Calculated properties

Formula	Symmetry	System	Method	Result
monoclinic GaNiLa2	#11	-	DFT (r2SCAN)	bulk modulus K 57 GPa
stannite SnFeCu2S4	-	at 300 K	DFT (r2SCAN)	frequency at 50% cumulative lattice thermal conductivity 40 cm-1; frequency at 90% cumulative lattice thermal conductivity 69 cm-1
rhombohedral BaZnC2O6	#148	-	DFT (r2SCAN)	energy above the convex hull 25 meV per atom; cohesion energy 5.56 eV per atom; crystallographic density Dx 4.32 g/cc
Sc3SbTe2	C2/c	-	r²SCAN+rVV10	ε2^inter(3 eV) 9.1; ε2^inter(5 eV) 7.6